Simulation summary

Calculations on HfIrZn (Cmcm) with r²SCAN yield a states at the Fermi level of 0.34 per eV per atom.
With r²SCAN, we obtain for Ta2Ru3Pt2 (C2/m) a states at the Fermi level of 0.66 per eV per atom.